crystal  symmetry  system  method  remark  result
Ca₂BiZrO₆  R3, rhombohedral  -  r²SCAN  -  mean phonon frequency 292 cm⁻¹; Debye temperature from the mean phonon frequency 560 K; largest phonon band gap 63 cm⁻¹; zero-point energy 54.3 meV per atom; specific heat c_v at 298 K 0.436 J g⁻¹ K⁻¹
SrBi₆V₄O₂₀  P1̄, triclinic  conduction electrons  r²SCAN with spin–orbit coupling  The electrons are so heavy that they may hop rather than move in bands, which the calculation assumes  (S²σ/τ)_max at room temperature 5.3 ×10¹⁰ W/(m K² s); (S²σ/τ)_max at T = 600 K 4.5 ×10¹⁰ W/(m K² s)